Computed values

| formula | space group | functional | (ρλ)_max (worst transport axis) [×10⁻¹⁶ Ω m²] |
|---|---|---|---|
| NbSiTe | P4/nmm | r2SCAN+rVV10 | 80.8 |